Calculated properties

compound, space group, method, result
Li3AgTe2, No. 115, r2SCAN+rVV10, magnetization M 0.00 μB per atom
Li5Ti3O8, No. 22, r2SCAN+U, calculated lowest direct bandgap 1.01 eV
EuAuGa3, No. 107, r2SCAN, formation energy -0.62 eV per atom
FeCoAs, No. 189, PBE, site magnetic moment (max.) 2.08 μ_B; saturation magnetic polarisation Js 0.69 T; magnitude of the spin polarisation of the Fermi-level density of states 65 %; min(E_non-FM) − EFM 30 meV per magnetic atom